DFT results

bismuth copper oxide (BiCuO₂) in C2/m, no. 12 by r²SCAN => centre of the most intense infrared absorption band 229 cm-1, intensity of the strongest infrared line 586 km/mol, total IR intensity 2357 km/mol, max. polar LO freq. 706 cm-1